Computed values

Formula, Space group, Method, Result
LaMnGa6, "P4/mmm, no. 123", r²SCAN, 5d orbital population per La atom (occupied states) 2.1; La 5d-band center vs. EF (occupied states) -2.71 eV; 4f orbital population per La atom (occupied states) 0.2; La 4f-band center vs. EF (occupied states) -1.45 eV; 3d orbital population per Mn atom (occupied states) 5.7; Mn 3d-band center vs. EF (occupied states) -2.66 eV
CrMn2SbN, "P4/mmm, no. 123", r²SCAN, 5p orbital population per Sb atom (occupied states) 4.1; Sb 5p-band center vs. EF (occupied states) -3.95 eV; 2p orbital population per N atom (occupied states) 4.4; N 2p-band center vs. EF (occupied states) -5.39 eV
La2CuRhO6, "P-1, no. 2", r²SCAN+U, 4d orbital population per Rh atom (occupied states) 7.0; Rh 4d-band center vs. EF (occupied states) -3.38 eV; 2p orbital population per O atom (occupied states) 4.9; O 2p-band center vs. EF (occupied states) -3.29 eV
NaYTe4O10, P42/nbc, r²SCAN, 2p orbital population per O atom (occupied states) 5.0; centre of gravity of the occupied O 2p states with respect to the top of the valence band -2.25 eV
La2Sc2Si2N, "I4/mmm, no. 139", r²SCAN, 5d orbital population per La atom (occupied states) 2.1; La 5d-band center vs. EF (occupied states) -2.10 eV; 4f orbital population per La atom (occupied states) 0.1; La 4f-band center vs. EF (occupied states) -1.76 eV; 3d orbital population per Sc atom (occupied states) 1.6; Sc 3d-band center vs. EF (occupied states) -2.67 eV
ordered InTe0.75Se0.25, "P2/c, no. 13", r²SCAN+rVV10, 5s orbital population per In atom (occupied states) 1.4; In 5s-band center vs. EF (occupied states) -4.80 eV; 5p orbital population per In atom (occupied states) 1.5; 5s orbital population per Te atom (occupied states) 1.7; Te 5s-band center vs. EF (occupied states) -11.73 eV; 5p orbital population per Te atom (occupied states) 4.2
Ba3CaAg4, P4/mmm, r²SCAN, 5p orbital population per Ba atom (occupied states) 6.0; Ba 5p-band center vs. EF (occupied states) -14.41 eV; 4d orbital population per Ag atom (occupied states) 9.9; Ag 4d-band center vs. EF (occupied states) -4.93 eV
Ba4Pt3Ga, "Pmm2, no. 25", r²SCAN, 5p orbital population per Ba atom (occupied states) 6.0; Ba 5p-band center vs. EF (occupied states) -13.92 eV; 5d orbital population per Pt atom (occupied states) 9.4; Pt 5d-band center vs. EF (occupied states) -2.71 eV; 4s orbital population per Ga atom (occupied states) 1.6; Ga 4s-band center vs. EF (occupied states) -6.13 eV
Ba2Ca4Bi3F2, "I4/mmm, no. 139", r²SCAN+rVV10, 2p orbital population per F atom (occupied states) 5.8; F 2p-band center vs. EF (occupied states) -8.41 eV
C19H12CoN4O4, "Cc, no. 9", r²SCAN+rVV10, 2p orbital population per N atom (occupied states) 3.3; centre of gravity of the occupied N 2p states with respect to the top of the valence band -5.58 eV; 1s orbital population per H atom (occupied states) 0.6; centre of gravity of the occupied H 1s states with respect to the top of the valence band -6.88 eV
Sc6Ga2Sn, "Immm, no. 71", r²SCAN, 3d orbital population per Sc atom (occupied states) 1.8; Sc 3d-band center vs. EF (occupied states) -1.23 eV; 4s orbital population per Ga atom (occupied states) 1.2; Ga 4s-band center vs. EF (occupied states) -6.55 eV; 4p orbital population per Ga atom (occupied states) 2.8; Ga 4p-band center vs. EF (occupied states) -2.09 eV
Y(CO3)2, "I-42d, no. 122", r²SCAN, 4d orbital population per Y atom (occupied states) 1.1; Y 4d-band center vs. EF (occupied states) -4.69 eV; 2p orbital population per C atom (occupied states) 1.3; C 2p-band center vs. EF (occupied states) -6.01 eV; 2p orbital population per O atom (occupied states) 4.7; O 2p-band center vs. EF (occupied states) -3.30 eV
C4H14N2O6P2Zn2, "P21/c, no. 14", r²SCAN+rVV10, 2p orbital population per C atom (occupied states) 3.0; centre of gravity of the occupied C 2p states with respect to the top of the valence band -4.03 eV; 3p orbital population per P atom (occupied states) 1.4; centre of gravity of the occupied P 3p states with respect to the top of the valence band -5.11 eV; 2p orbital population per O atom (occupied states) 5.1; centre of gravity of the occupied O 2p states with respect to the top of the valence band -2.57 eV
Sc4SnS2, "Cmcm, no. 63", r²SCAN, 3d orbital population per Sc atom (occupied states) 2.0; Sc 3d-band center vs. EF (occupied states) -2.30 eV; 5s orbital population per Sn atom (occupied states) 1.5; Sn 5s-band center vs. EF (occupied states) -7.76 eV; 5p orbital population per Sn atom (occupied states) 3.3; Sn 5p-band center vs. EF (occupied states) -2.36 eV
Rb2HgTe2, "Ibam, no. 72", r²SCAN+rVV10, 4p orbital population per Rb atom (occupied states) 6.0; centre of gravity of the occupied Rb 4p states with respect to the top of the valence band -11.07 eV; 5d orbital population per Hg atom (occupied states) 10; centre of gravity of the occupied Hg 5d states with respect to the top of the valence band -6.51 eV; 5s orbital population per Te atom (occupied states) 1.9; centre of gravity of the occupied Te 5s states with respect to the top of the valence band -10.04 eV
CdReO4I, "C2/m, no. 12", r²SCAN, 5p orbital population per I atom (occupied states) 5.5; centre of gravity of the occupied I 5p states with respect to the top of the valence band -1.23 eV
Ba12IrPd6, "R-3, no. 148", r²SCAN, 5p orbital population per Ba atom (occupied states) 6.0; Ba 5p-band center vs. EF (occupied states) -14.08 eV; 5d orbital population per Ir atom (occupied states) 8.9; Ir 5d-band center vs. EF (occupied states) -1.92 eV; 4d orbital population per Pd atom (occupied states) 9.7; Pd 4d-band center vs. EF (occupied states) -2.63 eV
La2Rh3IrGa4, "P-4m2, no. 115", r²SCAN, 5d orbital population per La atom (occupied states) 2.0; La 5d-band center vs. EF (occupied states) -2.72 eV; 4f orbital population per La atom (occupied states) 0.2; La 4f-band center vs. EF (occupied states) -1.96 eV; 4d orbital population per Rh atom (occupied states) 8.3; Rh 4d-band center vs. EF (occupied states) -2.53 eV
TlNiIO6, "P312, no. 149", r²SCAN, 5p orbital population per I atom (occupied states) 1.5; I 5p-band center vs. EF (occupied states) -7.18 eV; 2p orbital population per O atom (occupied states) 4.9; O 2p-band center vs. EF (occupied states) -3.61 eV
ZrTi2Zn, P4/mmm, r²SCAN, 4d orbital population per Zr atom (occupied states) 3.5; Zr 4d-band center vs. EF (occupied states) -1.43 eV; 3d orbital population per Ti atom (occupied states) 3.0; Ti 3d-band center vs. EF (occupied states) -1.13 eV; 3d orbital population per Zn atom (occupied states) 9.9; Zn 3d-band center vs. EF (occupied states) -6.85 eV
BaSr2ZnO4, "Cmcm, no. 63", r²SCAN, 5p orbital population per Ba atom (occupied states) 5.9; centre of gravity of the occupied Ba 5p states with respect to the top of the valence band -11.19 eV; 3d orbital population per Zn atom (occupied states) 9.9; centre of gravity of the occupied Zn 3d states with respect to the top of the valence band -5.00 eV; 2p orbital population per O atom (occupied states) 5.4; centre of gravity of the occupied O 2p states with respect to the top of the valence band -1.09 eV
Pd4Ge, "P-1, no. 2", r²SCAN, 4d orbital population per Pd atom (occupied states) 9.3; Pd 4d-band center vs. EF (occupied states) -2.78 eV; 4s orbital population per Ge atom (occupied states) 1.4; Ge 4s-band center vs. EF (occupied states) -9.46 eV; 4p orbital population per Ge atom (occupied states) 2.6; Ge 4p-band center vs. EF (occupied states) -4.40 eV
ScCo2Si4, Pnma, r²SCAN, 3d orbital population per Sc atom (occupied states) 2.2; Sc 3d-band center vs. EF (occupied states) -2.90 eV; 3d orbital population per Co atom (occupied states) 8.1; Co 3d-band center vs. EF (occupied states) -2.31 eV; 3p orbital population per Si atom (occupied states) 2.8; Si 3p-band center vs. EF (occupied states) -4.52 eV
silver tetracyanoborate, "P-43m, no. 215", r²SCAN, 2p orbital population per N atom (occupied states) 3.6; centre of gravity of the occupied N 2p states with respect to the top of the valence band -3.51 eV
AgPbF6, "P-1, no. 2", r²SCAN, 2p orbital population per F atom (occupied states) 5.6; centre of gravity of the occupied F 2p states with respect to the top of the valence band -2.87 eV
Hf4SnPN2, "P-6m2, no. 187", r²SCAN, 5d orbital population per Hf atom (occupied states) 2.8; Hf 5d-band center vs. EF (occupied states) -3.68 eV; 5s orbital population per Sn atom (occupied states) 1.4; Sn 5s-band center vs. EF (occupied states) -8.23 eV; 5p orbital population per Sn atom (occupied states) 2.8; Sn 5p-band center vs. EF (occupied states) -3.75 eV
KNa2AuO2, "Pnnm, no. 58", r²SCAN, 3p orbital population per K atom (occupied states) 6.0; centre of gravity of the occupied K 3p states with respect to the top of the valence band -13.19 eV; 5d orbital population per Au atom (occupied states) 9.4; centre of gravity of the occupied Au 5d states with respect to the top of the valence band -3.20 eV; 2p orbital population per O atom (occupied states) 5.2; centre of gravity of the occupied O 2p states with respect to the top of the valence band -1.76 eV
SrLa2Bi9, "P4/mmm, no. 123", r²SCAN+rVV10, 5d orbital population per La atom (occupied states) 2.1; 4f orbital population per La atom (occupied states) 0.2; La 4f-band center vs. EF (occupied states) -1.12 eV; 6s orbital population per Bi atom (occupied states) 1.8; Bi 6s-band center vs. EF (occupied states) -10.90 eV; 6p orbital population per Bi atom (occupied states) 3.3
Ca2NiCu3Sb4, "P-4m2, no. 115", r²SCAN, 3d orbital population per Ni atom (occupied states) 9.0; Ni 3d-band center vs. EF (occupied states) -1.49 eV; 3d orbital population per Cu atom (occupied states) 9.8; Cu 3d-band center vs. EF (occupied states) -3.51 eV; 5s orbital population per Sb atom (occupied states) 1.7; Sb 5s-band center vs. EF (occupied states) -9.84 eV
K3Ag2CrF9, "P-3m1, no. 164", r²SCAN+U, 3p orbital population per K atom (occupied states) 6.0; K 3p-band center vs. EF (occupied states) -12.87 eV; 4d orbital population per Ag atom (occupied states) 9.6; Ag 4d-band center vs. EF (occupied states) -2.39 eV; 3d orbital population per Cr atom (occupied states) 3.9; Cr 3d-band center vs. EF (occupied states) -2.89 eV
Sr2Pd6SnAs, "R-3m, no. 166", r²SCAN, 4s orbital population per As atom (occupied states) 1.5; As 4s-band center vs. EF (occupied states) -12.39 eV; 4p orbital population per As atom (occupied states) 3.8; As 4p-band center vs. EF (occupied states) -4.23 eV
β-antimony tribromide, -, r²SCAN+rVV10, 5s orbital population per Sb atom (occupied states) 1.9; centre of gravity of the occupied Sb 5s states with respect to the top of the valence band -7.44 eV; 5p orbital population per Sb atom (occupied states) 2.2; 4p orbital population per Br atom (occupied states) 5.3; centre of gravity of the occupied Br 4p states with respect to the top of the valence band -1.55 eV